formula, space group, method, remark, magnetic moment [μB per formula unit]
AcCdSb, "P63/mmc, No. 194", r2SCAN, -, 0.00
NaMnAlF6, P321, PBE+U, another spin order may be lower, 5.00
uranium trisilicide (USi3), "Pm-3m, No. 221", r²SCAN+D4, in its own antiferromagnetic order, 0.00
Heusler Co2NbGa, -, r²SCAN+rVV10, -, 2.0
CsRhPuS3, "P21/m, No. 11", r²SCAN+rVV10, -, 0.00
Nb2Mn, I4/mcm, HISS, -, 1.57
ScFeAl, Cmcm, r2SCAN, -, 1.60
Li3InGeSe5, "Pna21, No. 33", r2SCAN, -, 0.00
terbium diantimonide (TbSb2), "Cmce, No. 64", r²SCAN+rVV10, 4f moments left out, 0.00
Tl7Ni2F11, "Cmmm, No. 65", r²SCAN+U, -, 0.00
ScTiSi2, Pmn21, r2SCAN, -, 0.00
manganese mononitride (MnN), "Pmmn, No. 59", r2SCAN, -, 0.00
Er2SbI2, "P-3m1, No. 164", r²SCAN+D4, 4f moments left out, 0.00
Sr2CaBN3, "P4/mmm, No. 123", r2SCAN, -, 0.00
GaCoF6, "R-3, No. 148", LDA+U, another spin order may be lower, 4.0
Co2BeSi, Fm-3m, r2SCAN, -, 0.00